DFT results

Within r2SCAN0, Bi3SbTe6 (No. 166) (R-3m order with 17% unlike pairs) (remark: doubtful: it includes the strain energy of another functional's geometry) is found to have an energy relative to the R3m ordering of -0.148 meV/atom.